DFT results

According to r2SCAN+rVV10, pyrite-type RuS<sub>2</sub> has a magnetization M of 0.00 μB/atom.
At the DFT-LDA level, NpCuS<sub>2</sub> (space group P2<sub>1</sub>/c) shows a magnetization M of 1.00 μB/atom.
At the r2SCAN meta-GGA level, KRh<sub>2</sub>Ge<sub>2</sub> (space group I4/mmm) shows a magnetization M of 0.00 μB/atom.
At the r2SCAN meta-GGA level, Mg3RuO6 (space group R-3) shows a magnetization M of 0.20 μB/atom.
According to r2SCAN meta-GGA, Zr<sub>5</sub>Bi (space group R32) has a magnetization M of 0.00 μB/atom.
According to r2SCAN meta-GGA, BiVO<sub>4</sub> (space group I-42m) has a magnetization M of 0.00 μB/atom.
At the DFT (PBEsol) level, Co<sub>2</sub>Pd<sub>2</sub>Ni<sub>3</sub> (space group Cm) (+4.5% shear strain between [010] and [100]) shows a magnetization M of 0.90 μB/atom.
At the r2SCAN+rVV10 level, Ag<sub>3</sub>Cl<sub>3</sub>F (space group Cmcm) shows a magnetization M of 0.05 μB/atom.
At the LDA (VWN) level, NdSCl (space group P4/nmm) shows a magnetization M of 1.00 μB/atom.
At the r2SCAN+U level, CrO<sub>6</sub>TeYb (space group P-31c) shows a magnetization M of 0.00 μB/atom.
According to r2SCAN+rVV10, C12H8AgN2O4 (space group P21/c) has a magnetization M of 0.00 μB/atom.
According to r2SCAN meta-GGA, AuVS<sub>2</sub> (space group P6<sub>3</sub>/mmc) has a magnetization M of 0.00 μB/atom.
According to r2SCAN+rVV10, CsRbIn<sub>2</sub>Sb<sub>2</sub>Te<sub>2</sub> (space group P-1) has a magnetization M of 0.00 μB/atom.
According to r2SCAN meta-GGA, Y6Ni2Zn (space group Immm) has a magnetization M of 0.00 μB/atom.
According to r2SCAN meta-GGA, Rb<sub>3</sub>W<sub>2</sub>Si<sub>2</sub>N<sub>8</sub> (space group P-4m2) (remark: the magnetic order is undecided) has a magnetization M of 0.06 μB/atom.
According to r2SCAN meta-GGA, WSi (space group P213) has a magnetization M of 0.00 μB/atom.
According to r2SCAN meta-GGA, CsRb<sub>2</sub>EuF<sub>6</sub> (space group C2/m) has a magnetization M of 0.60 μB/atom.
According to r2SCAN meta-GGA, BaLaFeTaO<sub>6</sub> (space group I-4) (-2.4% uniaxial strain along [100], other dimensions held) has a magnetization M of 0.40 μB/atom.
At the optB88-vdW+U level, MgFeO<sub>4</sub> (space group Pnc2) (on the lattice of MgRuO4) shows a magnetization M of 0.34 μB/atom.
According to r2SCAN meta-GGA, Cs5CI4 (space group P-1) has a magnetization M of 0.00 μB/atom.
At the r2SCAN+rVV10 level, Sn<sub>2</sub>BiTe (space group R-3m) shows a magnetization M of 0.00 μB/atom.
At the r2SCAN meta-GGA level, Mn<sub>2</sub>CoPo<sub>3</sub> (space group Cmc2<sub>1</sub>) shows a magnetization M of 0.00 μB/atom.
According to r2SCAN meta-GGA, AlCr<sub>3</sub>VSe<sub>8</sub> (space group R3m) has a magnetization M of 0.77 μB/atom.
According to r2SCAN meta-GGA, V13Mo3 (space group Amm2) has a magnetization M of 0.00 μB/atom.
At the r2SCAN meta-GGA level, MgCeSn (space group I4/mmm) (+3% biaxial strain in the (100) plane) shows a magnetization M of 0.39 μB/atom.
According to r2SCAN+rVV10, C<sub>8</sub>H<sub>12</sub>N<sub>2</sub>NiO<sub>4</sub>S (space group Pmc2<sub>1</sub>) has a magnetization M of 0.07 μB/atom.
At the r2SCAN meta-GGA level, Ti<sub>2</sub>CuAu<sub>2</sub> (space group C2/m) shows a magnetization M of 0.00 μB/atom.
According to DFT (PBEsol), Fe<sub>6</sub>PdNi<sub>5</sub> (space group Cmmm) has a magnetization M of 1.61 μB/atom.
According to r2SCAN meta-GGA, NiRh<sub>2</sub>Te<sub>4</sub> (space group C2/m) has a magnetization M of 0.00 μB/atom.
At the r2SCAN meta-GGA level, RaEuHfZrO6 (space group F-43m) shows a magnetization M of 0.70 μB/atom.
According to r2SCAN meta-GGA, Ti<sub>7</sub>Nb<sub>3</sub>Ga<sub>3</sub>Sb<sub>3</sub> (space group P-62m) has a magnetization M of 0.00 μB/atom.
At the r2SCAN+U level, Cs<sub>2</sub>RbVOF<sub>5</sub> (space group I4mm) shows a magnetization M of 0.10 μB/atom.